First-principles data

Calculations on Fm-3m VN(100) on P42/mnm FeGa3(001) with r2SCAN+rVV10 (remark: this method failed a lab check: work of separation) yield a separation work of 1.00 J/m2. Calculations on monoclinic TaON (100) on monoclinic BiVO4 (010) with r2SCAN+rVV10 yield a separation work of 1.90 J/m2, a shortest interatomic distance across the interface of 2.13 angstrom and an interfacial dipole of 0.424 eV. With r2SCAN+rVV10, we obtain for Fd-3m LaMg2(111) on P63/mmc Ti(0001) a separation work of 2.65 J/m2, a shortest interatomic distance across the interface of 2.73 angstrom and a contact potential difference of -1.57 eV. With r2SCAN+rVV10, we obtain for trigonal SnS2 (0001) on GaSe (0001) (P63/mmc) a separation work of 0.267 J/m2, a shortest interatomic distance across the interface of 3.76 angstrom and an interfacial dipole of 0.162 eV.